Q: What does r²SCAN give for Y3Zr2Zn3 [Immm]?
A: The free-carrier plasma frequency is 2.92 eV, the square root of the mean-square Fermi velocity is 3.33 ×10⁵ m/s, the ρ0λ product is 20.6 ×10⁻¹⁶ Ω m², the smallest intraband plasma frequency is 1.96 eV, the maximum plasma frequency is 3.79 eV and the ρ × λ (best axis) is 13.2 ×10⁻¹⁶ Ω m².

Q: What does r²SCAN give for manganese metal [#217]?
A: The free-carrier plasma frequency is 1.28 eV, the square root of the mean-square Fermi velocity is 0.97 ×10⁵ m/s, the ρ0λ product is 32.9 ×10⁻¹⁶ Ω m² and the transport spin polarization is -25 %.